First-principles data

CuAl2-type CuIn2 [I4/mcm] by optB86b-vdW -> unit cell volume 237.2 Å³, number of formula units Z 4, volume per atom 19.77 Å³
Ga₂SbTeSe₃ [Cm] by r2SCAN meta-GGA -> cell volume 393.9 Å³, number of atoms in the cell 14, volume per atom 28.13 Å³